Simulation summary

Calculations on calcium lanthanum yttrium sulfide (CaLa₂YS₄) (space group P2/m) with r2SCAN meta-GGA yield an elastic constant (C44) of 68.0 GPa, an elastic constant (C55) of 67.5 GPa, an elastic constant (C66) of 48.3 GPa, an elastic constant (C15) of -25.0 GPa, an elastic constant (C25) of 25.4 GPa and an elastic constant (C35) of -0.6 GPa.
With r2SCAN meta-GGA, we obtain for strontium copper oxide (SrCuO₂) (space group Cmcm) a mean on site force constant (Sr) of 122 N/m, a mean on site force constant (Cu) of 252 N/m and a mean on site force constant (O) of 150 N/m.
Calculations on GeTeSe (space group C2/m) with r²SCAN+rVV10 yield an interband ε2 (0.5 eV) of 2.4, an interband ε2 (0.75 eV) of 1.6, an interband ε2 (1 eV) of 3.3, an interband ε2 (1.25 eV) of 2.5, an interband ε2 (1.5 eV) of 2.5 and an interband ε2 (2 eV) of 6.5.
Calculations on a Sb substitutional on Sn in CZTSe (space group I4̄2m) (under the most favorable growth conditions for the defect) with r²SCAN with HSE06 band edges yield a formation energy with Fermi level in mid gap of 0.72 eV.
With r2SCAN meta-GGA, we obtain for intermetallic YFe₃Co₂ (101̄0) (space group P6/mmm) a surface energy of 1.94 J/m².
Calculations on intermetallic IrPd₂Ga₈ (space group C2/m) with r2SCAN meta-GGA yield a reflectance (450 nm) of 55 %, a reflectance (550 nm) of 58 %, a reflectance (633 nm) of 61 % and a reflectance (650 nm) of 62 %.
With r2SCAN meta-GGA, we obtain for a neutral missing O atom in magnesium niobium oxide (Mg₃Nb₆O₁₁) (space group P3̄m1) (under O-rich growth conditions, lattice site 2d (1/3, 2/3, 0.81)) a defect formation energy of 5.46 eV.
With r²SCAN+U+rVV10, we obtain for cesium tetrachloromanganate(II) (space group I4/mmm) a largest atomic moment of 4.47 μB, a magnetisation of 0.00 T and a lead of parallel spins over the best other order of -27 meV per magnetic atom. When Cs2MnCl4 (I4/mmm) is measured, the ordered moment is 4.9 μB (α (low-temperature, K2NiF4 type), for Mn, 4.2 K, neutron diffraction).
With HSE06 hybrid DFT, we obtain for Si vacancy in 4H-SiC (space group P63mc) (remark: v_Si(+1) can rearrange into a lower defect; v_Si can rearrange into a lower defect; at or just beyond a band edge in HSE06) a transition level above valence band (+1/0) of 0.00 eV and a transition level below conduction band (+1/0) of 3.14 eV.
With r2SCAN meta-GGA, we obtain for intermetallic Zr₃Rh₄In (space group Pmma) a nearest neighbours (Zr–Rh) of 2.74 Å and a nearest neighbours (Rh–In) of 2.85 Å.
Calculations on sodium barium yttrium telluride (NaBa₂YTe₄) (space group P2/m) with r²SCAN+rVV10 yield an electron density of states mass of 0.62 m_e, an effective density of conduction states at 300 K of 1.2e+19 per cm³, a distance to the next conduction band of 1.37 eV, a hole mass of 0.83 m_e, a hole density of states mass of 1.2 m_e and an effective density of valence states at 300 K of 3.2e+19 per cm³.
Calculations on ordered Rb₀.₅Li₁.₅NpS₃ (space group C2/m) with HSE06 hybrid DFT yield a computed band gap of 2.07 eV.
Calculations on cerium tantalum oxide (Ce₆TaO₁₂) (space group R3̄) with r²SCAN+U yield a states at the Fermi level per eV per atom of its element (Ce 5d) of 0.014, a states at the Fermi level per eV per atom of its element (Ce 4f) of 2.91, a states at the Fermi level per eV per atom of its element (Ta 5d) of 0.024 and a states at the Fermi level per eV per atom of its element (O 2p) of 0.017.
Calculations on the O 1s core level of LaNb7O19 (space group P321) (reference: IrO2, in space group 136) with r2SCAN meta-GGA yield a binding energy from the valence band top of 527.91 eV, a binding energy shift of -2.09 eV, an initial state part of the shift of -3.16 eV and a screening part of the shift of 1.07 eV.
With r²SCAN with HSE06 band edges, we obtain for a missing Ge atom in SrGe₂P₂ (space group P4₂mc) (atomic position 4e: 0.33, 0.5, 0.37) (remark: further charges may be stable) a transition level above valence band (+2/+1) of 0.03 eV, a transition level below conduction band (+2/+1) of 1.10 eV, a transition level above valence band (+1/0) of 0.18 eV, a transition level below conduction band (+1/0) of 0.94 eV, a transition level above valence band (0/-4) of 1.09 eV and a transition level below conduction band (0/-4) of 0.03 eV.
With r2SCAN meta-GGA, we obtain for calcium copper gold arsenide (Ca₂Cu₃AuAs₄) (space group P4̄m2) a reflectance (450 nm) of 41 %, a reflectance (550 nm) of 40 %, a reflectance (633 nm) of 41 % and a reflectance (650 nm) of 41 %.
With r2SCAN meta-GGA, we obtain for Hg₂P₃Br (space group Pbcn) a bulk modulus of 50 GPa.
With r2SCAN meta-GGA, we obtain for La5Y4Mg (space group P4/mmm) a resistivity times mean free path along worst axis of 196 ×10⁻¹⁶ Ω m².
Calculations on YTiBr₂Cl₄ (space group P1) with HSE06+D3(BJ) yield a computed band gap of 2.63 eV.
Calculations on a S-on-As antisite defect in Al₅As₃S₃ (space group Pmm2) (1c site at fractional coordinates (0.5, 0, 0.26), growth optimized for forming this defect) with r²SCAN with HSE06 band edges yield a formation energy with Fermi level in mid gap of 0.30 eV.
With r²SCAN+rVV10 shifted to the HSE06 gap, we obtain for C18H10F2N2O (space group P-1) a refractive index at 589 nm (at 36° from a) of 1.65, a refractive index at 589 nm (at 10° from b) of 2.00 and a refractive index at 589 nm (at 52° from c) of 2.13.
With r²SCAN+U, we obtain for cesium vanadium tungsten oxide (CsV₂WO₈) (space group P3̄m1) a permittivity at 633 nm (ε1) of 2.4 and a permittivity at 633 nm (ε2) of 0.98.
With r²SCAN+rVV10, we obtain for ordered LiSn₀.₅Ge₀.₅Br₃ (space group R3) a mean Bader charge (Li) of 0.91 e, a mean Bader charge (Sn) of 1.19 e, a mean Bader charge (Ge) of 1.02 e and a mean Bader charge (Br) of -0.67 e.
With DFT (PBEsol), we obtain for BeCdSSe (space group Pmm2) a static permittivity of 9.8.